Computed values

potassium thorium vanadium oxide KTh₂V₃O₁₂ in C2/c by r2SCAN (remark: without LO-TO splitting) -> maximum zone-center phonon frequency (no LO-TO splitting) 945 cm-1